DFT results

* trigonal iridium ditelluride: GGA-PBEsol mass density 10.39 g/cm3, Fermi-level density of states 0.58 per eV per atom [experiment: density = 10.3 g/cm³ (X-ray density)]